| compound | space group | method | total spin moment per formula unit [μB] |
|---|---|---|---|
| tetragonal ZrNi<sub>4</sub>P<sub>2</sub> | No. 136 | r2SCAN+rVV10 | 0.00 |
| SrRh2B2 | I4/mmm | r2SCAN | 0.00 |